Compound	Space group	Method	Result
YPd14Bi	P4/mmm	r2SCAN	real part of the dielectric constant at a wavelength of 633 nm -7.9; dielectric loss factor ε″ at 633 nm wavelength 19
Pt$_{12}$Si$_{5}$	#87	r2SCAN	dielectric loss factor ε″ at 633 nm wavelength 23
Sr$_{2}$IrCuAl$_{4}$	#38	r2SCAN	real part of the dielectric constant at a wavelength of 633 nm -5.6; dielectric loss factor ε″ at 633 nm wavelength 11
TiPd$_{3}$Cu	#63	r2SCAN	real part of the dielectric constant at a wavelength of 633 nm 4.3; dielectric loss factor ε″ at 633 nm wavelength 31
Ru$_{2}$IrGa$_{4}$	#139	r2SCAN	real part of the dielectric constant at a wavelength of 633 nm 5.2; dielectric loss factor ε″ at 633 nm wavelength 29
Ca$_{2}$NiRhGe$_{4}$	#38	r2SCAN	real part of the dielectric constant at a wavelength of 633 nm 0.32; dielectric loss factor ε″ at 633 nm wavelength 11
CaYPd$_{4}$Sn$_{2}$	#187	r2SCAN	real part of the dielectric constant at a wavelength of 633 nm -4.6; dielectric loss factor ε″ at 633 nm wavelength 7.9
NiPtGe$_{2}$	#11	r2SCAN	real part of the dielectric constant at a wavelength of 633 nm 4.6; dielectric loss factor ε″ at 633 nm wavelength 20
SrPtIn$_{3}$	#107	r2SCAN	real part of the dielectric constant at a wavelength of 633 nm -12; dielectric loss factor ε″ at 633 nm wavelength 13
Ti$_{3}$NbPd	#12	r2SCAN	real part of the dielectric constant at a wavelength of 633 nm -4.9; dielectric loss factor ε″ at 633 nm wavelength 19
Pd2AgAl3	P4/mmm	r2SCAN	real part of the dielectric constant at a wavelength of 633 nm -0.33; dielectric loss factor ε″ at 633 nm wavelength 13
YScZr$_{2}$P$_{4}$	#10	r2SCAN	real part of the dielectric constant at a wavelength of 633 nm 5.7; dielectric loss factor ε″ at 633 nm wavelength 7.9
MgPd5Te	P4/mmm	r2SCAN	real part of the dielectric constant at a wavelength of 633 nm -11; dielectric loss factor ε″ at 633 nm wavelength 20
AuSn$_{2}$P	#160	r2SCAN	real part of the dielectric constant at a wavelength of 633 nm -22; dielectric loss factor ε″ at 633 nm wavelength 28
La$_{5}$PtAg$_{2}$	#55	r2SCAN	real part of the dielectric constant at a wavelength of 633 nm -8.9; dielectric loss factor ε″ at 633 nm wavelength 17
Mg$_{14}$ZnSn	#38	r2SCAN	real part of the dielectric constant at a wavelength of 633 nm -33; dielectric loss factor ε″ at 633 nm wavelength 14
La$_{2}$MgAu$_{4}$Sn	#164	r2SCAN	real part of the dielectric constant at a wavelength of 633 nm -3.4; dielectric loss factor ε″ at 633 nm wavelength 15
CaInAl	#187	r2SCAN	real part of the dielectric constant at a wavelength of 633 nm -8.0; dielectric loss factor ε″ at 633 nm wavelength 27
PtAu6Zn	I4/mmm	r2SCAN	real part of the dielectric constant at a wavelength of 633 nm -6.5; dielectric loss factor ε″ at 633 nm wavelength 13
MnVS$_{4}$	#12	r²SCAN+rVV10	real part of the dielectric constant at a wavelength of 633 nm 7.6; dielectric loss factor ε″ at 633 nm wavelength 12
Pd4ZnAl3	R-3m	r2SCAN	real part of the dielectric constant at a wavelength of 633 nm -8.9; dielectric loss factor ε″ at 633 nm wavelength 2.1
MgHf$_{2}$Ti$_{3}$N$_{6}$	#12	r2SCAN	real part of the dielectric constant at a wavelength of 633 nm -5.4; dielectric loss factor ε″ at 633 nm wavelength 5.6
Ag$_{5}$Al$_{7}$	#38	r2SCAN	real part of the dielectric constant at a wavelength of 633 nm -24; dielectric loss factor ε″ at 633 nm wavelength 24
Ca$_{4}$InGe	#15	r2SCAN	real part of the dielectric constant at a wavelength of 633 nm -5.8; dielectric loss factor ε″ at 633 nm wavelength 14